Computed values

We ran DFT (r2SCAN) on Mg1 Pd6 Sn1 in P4/mmm, tetragonal and found that its ρλ figure of merit along the worst transport axis is 11.7 ×10⁻¹⁶ Ω m². We ran DFT (r2SCAN) on CaHfCu2 in P4/mmm and found that its ρλ figure of merit along the worst transport axis is 34.4 ×10⁻¹⁶ Ω m². We ran DFT (r2SCAN) on La1 Mg2 Y1 in P4/mmm, tetragonal and found that its ρλ figure of merit along the worst transport axis is 25.9 ×10⁻¹⁶ Ω m². We ran DFT (r2SCAN) on Ag1 Ca2 Rh5 Si2 in P4/mbm, tetragonal and found that its ρλ figure of merit along the worst transport axis is 26.9 ×10⁻¹⁶ Ω m². When Al3 Sr1 Zn2 in P6/mmm, hexagonal is calculated with DFT (r2SCAN), the ρλ figure of merit along the worst transport axis is 11.3 ×10⁻¹⁶ Ω m². We ran DFT (r2SCAN) on Ga5 Ge1 Rh6 in Cmmm, orthorhombic and found that its ρλ figure of merit along the worst transport axis is 17.1 ×10⁻¹⁶ Ω m². We ran DFT (r2SCAN) on Pd3ZnSb8 in R-3 and found that its ρλ figure of merit along the worst transport axis is 19.0 ×10⁻¹⁶ Ω m². When Ga3 Ni2 Pt3 in P63/mcm, hexagonal is calculated with DFT (r2SCAN), the ρλ figure of merit along the worst transport axis is 18.2 ×10⁻¹⁶ Ω m². When Ag6 Au1 Mg1 in P4/mmm, tetragonal is calculated with DFT (r2SCAN), the ρλ figure of merit along the worst transport axis is 11.9 ×10⁻¹⁶ Ω m². When perovskite PbRuO3 in Pnma, orthorhombic is calculated with DFT (r2SCAN), the ρλ figure of merit along the worst transport axis is 27.1 ×10⁻¹⁶ Ω m² and the spin polarization P of the electric current is -100 %. We ran DFT (r2SCAN) on C3 Fe17 Pr2 in R-3m, rhombohedral and found that its ρλ figure of merit along the worst transport axis is 29.0 ×10⁻¹⁶ Ω m² and its spin polarization P of the electric current is 44 %. When Al4 Ba1 Pd1 in Cmcm, orthorhombic is calculated with DFT (r2SCAN), the ρλ figure of merit along the worst transport axis is 36.9 ×10⁻¹⁶ Ω m².